## Al7GaLa2 (P-4m2, tetragonal), V_{Al} (q = 0) (site 2 of 5), 30-site supercell
PBEsol results
density of states within about 0.4 eV of the Fermi level: 0.471 states/eV per atom

## LaPdAlGa (C2/m), 2 + 2 superlattice
r2SCAN results
density of states within about 0.4 eV of the Fermi level: 0.635 states/eV per atom

## SSc2 (P6_3mc, hexagonal), Cl_{S}, on 1 of 8 sublattice sites
WC results
remark: doubtful: the average over energy may be far from the value at the Fermi level itself, and can even change the other way
density of states within about 0.4 eV of the Fermi level: 0.988 states/eV per atom

## Ca2NiAuIn4 (Amm2)
optPBE-vdW results
density of states within about 0.4 eV of the Fermi level: 0.447 states/eV per atom

## Nb9Te16Se2 (Cm), far pair
HSE12 results
density of states within about 0.4 eV of the Fermi level: 0.310 states/eV per atom

## Cu2O4Zn (R3m, rhombohedral), Al_{Zn} (6-fold site), on 1 of 4 sublattice sites
HSE06 results
density of states within about 0.4 eV of the Fermi level: 0.287 states/eV per atom

## AuCl4K2 (P4/mmm, tetragonal)
r2SCAN results
remark: doubtful: a missing or small moment may come from starting with too little spin, or none
density of states within about 0.4 eV of the Fermi level: 0.337 states/eV per atom

## MoP4TaW2 (P-6m2, hexagonal), Cl_{P} (next to 3 Ta and 3 W), on 1 of 16 sublattice sites
rev-vdW-DF2 results
density of states within about 0.4 eV of the Fermi level: 0.466 states/eV per atom

## Pt2Se7TeZr2 (P3m1, trigonal), +0.5% uniaxial deformation along [1-100]
optB86b-vdW results
density of states within about 0.4 eV of the Fermi level: 0.261 states/eV per atom

## T′-CuLa2O4 (I4/mmm, tetragonal), Si_{O} (6-fold site), on 1 of 20 sublattice sites
PBEsol results
remark: doubtful: the cell's symmetry or starting geometry may have kept it from a lower structure
density of states within about 0.4 eV of the Fermi level: 0.164 states/eV per atom

## half-Heusler ErPdSb
MGGAC results
density of states within about 0.4 eV of the Fermi level: 1.342 states/eV per atom
spin polarisation near the Fermi level: -95.71 %
largest spin moment on one atom: 2.973 μB

## HfV3 (Fm-3m)
PBEsol results
density of states within about 0.4 eV of the Fermi level: 1.709 states/eV per atom
shear modulus (Hill average): 23.02 GPa
Young's modulus (Hill average): 65.93 GPa
Poisson's ratio (Hill average): 0.432
longitudinal speed of sound in a polycrystal: 4.556 km/s
transverse speed of sound in a polycrystal: 1.577 km/s

## W8Ge2GaSi13 (I4mm), close pair
r2SCAN+SOC results
density of states within about 0.4 eV of the Fermi level: 0.192 states/eV per atom

## Zr2VFe3 (R-3m)
r2SCAN+rVV10 results
remark: doubtful
density of states within about 0.4 eV of the Fermi level: 0.776 states/eV per atom
spin polarisation near the Fermi level: 19.83 %
largest spin moment on one atom: 2.447 μB

## Ca2Rh (Pnma, orthorhombic)
OFR2 results
density of states within about 0.4 eV of the Fermi level: 0.500 states/eV per atom

## Nb2Ru (Fmmm, orthorhombic)
BLYP results
density of states within about 0.4 eV of the Fermi level: 0.946 states/eV per atom

## Ba3Cu3Si2 (R-3m), neutral Ba-on-Cu antisite, 32-atom cell
PBEsol results
density of states within about 0.4 eV of the Fermi level: 0.500 states/eV per atom

## Al6Rh5Ru (Immm, orthorhombic)
PBEsol results
density of states within about 0.4 eV of the Fermi level: 0.183 states/eV per atom
shear modulus (Hill average): 122.7 GPa
Young's modulus (Hill average): 309.3 GPa
Poisson's ratio (Hill average): 0.260
longitudinal speed of sound in a polycrystal: 6.790 km/s
transverse speed of sound in a polycrystal: 3.865 km/s

## S7TaTeW3 (P3m1, trigonal)
r2SCAN+D3(BJ) results
density of states within about 0.4 eV of the Fermi level: 0.205 states/eV per atom

## SrCaAg2 (Pmma), neutral Sr interstitial, 32-atom cell
PBEsol results
density of states within about 0.4 eV of the Fermi level: 0.591 states/eV per atom

## Co8Ge (I4/mmm, tetragonal)
r2SCAN results
density of states within about 0.4 eV of the Fermi level: 0.764 states/eV per atom
spin polarisation near the Fermi level: -63.15 %
largest spin moment on one atom: 1.867 μB

## CaSb2Ti (R-3m, rhombohedral), Hf_{Ti}, 25% Hf doping
r2SCAN results
density of states within about 0.4 eV of the Fermi level: 0.372 states/eV per atom

## TiAu4Zn3 (P4/mmm), neutral Au-on-Ti antisite, 32-atom cell
PBEsol results
density of states within about 0.4 eV of the Fermi level: 0.466 states/eV per atom

## C6GeSi6Sn (R3m, rhombohedral)
PBEsol results
density of states within about 0.4 eV of the Fermi level: 0.125 states/eV per atom

## Ta3Ti (P4/mmm, tetragonal)
r2SCAN+SOC results
density of states within about 0.4 eV of the Fermi level: 1.448 states/eV per atom

## MoO4Pt (P2/c, monoclinic)
MS2 results
density of states within about 0.4 eV of the Fermi level: 0.400 states/eV per atom

## AgSe8W6 (R-3, rhombohedral)
OFR2 results
density of states within about 0.4 eV of the Fermi level: 0.553 states/eV per atom

## AlCuV2 (P4/mmm, tetragonal), Cu_{V} (q = 0), 32-site supercell
r2SCAN+D3(BJ)-ATM results
density of states within about 0.4 eV of the Fermi level: 0.721 states/eV per atom

## C2P2Ti3V (P3m1, trigonal)
PBEsol results
density of states within about 0.4 eV of the Fermi level: 0.463 states/eV per atom

## Rh3CoAl4 (P4/mmm)
PBEsol results
density of states within about 0.4 eV of the Fermi level: 0.316 states/eV per atom
spin polarisation near the Fermi level: 7.33 %
largest spin moment on one atom: 0.330 μB

## Al6Cu2RuW (Amm2, orthorhombic), Ru_{Al} (q = 0) (site 1 of 6), 30-site supercell
r2SCAN+D3(BJ)-ATM results
density of states within about 0.4 eV of the Fermi level: 0.421 states/eV per atom

## β1-Cu3Al (Fm-3m)
PBEsol+D3(BJ) results
density of states within about 0.4 eV of the Fermi level: 0.260 states/eV per atom